Task: estimate the r2SCAN result for cubic YNiPdSn (F$\bar{4}$3m).
Answer: E above hull 110 meV/atom, atomisation energy per atom 4.67 eV per atom, electronic density of states at the Fermi level N(E$_F$) 0.56 per eV per atom, bare Sommerfeld coefficient 5.32 mJ/(mol K²), crystal density 8.56 g/cm³ and ΔE$_f$ with SOC -0.630 eV per atom

Q: What does r2SCAN+rVV10 give for Ca4GeI5 (C2/m)?
A: The E above hull is 70 meV/atom, the atomisation energy per atom is 3.53 eV per atom, the electronic density of states at the Fermi level N(E$_F$) is 0.49 per eV per atom, the bare Sommerfeld coefficient is 11.6 mJ/(mol K²), the crystal density is 3.98 g/cm³ and the ΔE$_f$ with SOC is -1.503 eV per atom.

Task: estimate the r2SCAN result for tetragonal Y$_3$HfPd$_{12}$ (P4/mmm).
Answer: E above hull 1 meV/atom, atomisation energy per atom 5.14 eV per atom, electronic density of states at the Fermi level N(E$_F$) 0.25 per eV per atom, bare Sommerfeld coefficient 9.4 mJ/(mol K²), crystal density 10.64 g/cm³ and ΔE$_f$ with SOC -0.886 eV per atom

Q: What does r2SCAN give for monoclinic Ta$_2$Pd$_5$Pt$_5$ (C2/m)?
A: The E above hull is 0.0 meV/atom, the atomisation energy per atom is 5.94 eV per atom, the electronic density of states at the Fermi level N(E$_F$) is 0.45 per eV per atom, the bare Sommerfeld coefficient is 12.8 mJ/(mol K²), the crystal density is 16.88 g/cm³ and the ΔE$_f$ with SOC is -0.525 eV per atom.

Task: estimate the r2SCAN result for tetragonal Ce$_2$CuO$_2$Se$_2$ (P4$_2$/nmc).
Answer: E above hull 0.0 meV/atom, atomisation energy per atom 5.76 eV per atom, electronic density of states at the Fermi level N(E$_F$) 0.91 per eV per atom, bare Sommerfeld coefficient 15.05 mJ/(mol K²) and crystal density 6.87 g/cm³

Q: What does r2SCAN give for rhombohedral Pd$_3$S$_2$ (R32)?
A: The E above hull is 114 meV/atom, the atomisation energy per atom is 3.92 eV per atom, the electronic density of states at the Fermi level N(E$_F$) is 0.36 per eV per atom, the bare Sommerfeld coefficient is 4.25 mJ/(mol K²) and the crystal density is 7.41 g/cm³.

Q: What does r2SCAN give for tetragonal ZrPt$_{12}$Sn$_3$ (P4/mmm)?
A: The E above hull is 0.0 meV/atom, the atomisation energy per atom is 5.81 eV per atom, the electronic density of states at the Fermi level N(E$_F$) is 0.26 per eV per atom, the bare Sommerfeld coefficient is 9.8 mJ/(mol K²), the crystal density is 17.75 g/cm³ and the ΔE$_f$ with SOC is -0.539 eV per atom.

Task: estimate the r2SCAN result for ZrZn2Ga3 (Cmmm).
Answer: E above hull 64 meV/atom, atomisation energy per atom 3.15 eV per atom, electronic density of states at the Fermi level N(E$_F$) 0.23 per eV per atom, bare Sommerfeld coefficient 3.30 mJ/(mol K²) and crystal density 7.36 g/cm³